{"formula": "orthorhombic InGa₂N₃", "sg": "Imm2", "case": "temperature: 300", "xc": "Boltzmann equation in PET-MAD, on a structure that the potential relaxed and DFT didn't", "relative weight of the Wigner coherence term in κ_lat at 300 K (BTE with an ML interatomic potential) [%]": 0.00, "four-phonon scattering fraction for heat-carrying phonons at 300 K (BTE, MLIP) [%]": 5.0, "κ-weighted median phonon MFP (MLIP, BTE, 300 K) [nm]": 193.6, "lattice thermal conductivity along the a axis at 300 K from the Boltzmann transport equation with a machine learning interatomic potential [W m-1 K-1]": 96.66, "b-axis lattice thermal conductivity at 300 K (machine-learned interatomic potential, phonon BTE) [W m-1 K-1]": 64.88, "κ_L along c at 300 K (MLIP-BTE) [W m-1 K-1]": 71.30}